First-principles data

formula  symmetry  theory  result  experiment
MgNi2O4  Cm  r2SCAN+U  energy above the convex hull 44 meV per atom; ρ 4.92 g cm⁻³  -
RaGdFe2O5  P4/mmm  r2SCAN+U  energy above the convex hull 24 meV per atom; ρ 7.99 g cm⁻³; DFT+SOC formation energy -2.513 eV/atom  -
SrNb2O6  Pbam  r2SCAN  energy above the convex hull 22 meV per atom; cohesive energy of the solid 6.63 eV/atom; ρ 5.10 g cm⁻³  SrNb2O6 (monoclinic, P21/c): density = 5.11 g/cm³ (298 K)
Ra2Ag3CuSn2S8  P1  r2SCAN+rVV10  energy above the convex hull 13 meV per atom; cohesive energy of the solid 3.94 eV/atom; ρ 5.45 g cm⁻³; DFT+SOC formation energy -0.904 eV/atom  -
NaAg2SbS4  I-42m  r2SCAN+rVV10  energy above the convex hull 46 meV per atom; cohesive energy of the solid 3.23 eV/atom; ρ 4.09 g cm⁻³; DFT+SOC formation energy -0.406 eV/atom  -
K4UPu3O12  Immm  r2SCAN  energy above the convex hull 39 meV per atom; cohesive energy of the solid 5.53 eV/atom; ρ 6.92 g cm⁻³  -
PbCl2-type BaBrCl  Pnma  r2SCAN+rVV10  energy above the convex hull 82 meV per atom; cohesive energy of the solid 4.42 eV/atom; ρ 4.33 g cm⁻³  BaBrCl (Pnma): density = 4.5 g/cm³ (Eu-doped)
CsIF2  P63/mmc  r2SCAN  energy above the convex hull 0.0 meV per atom; cohesive energy of the solid 2.93 eV/atom; ρ 3.75 g cm⁻³; DFT+SOC formation energy -2.011 eV/atom  -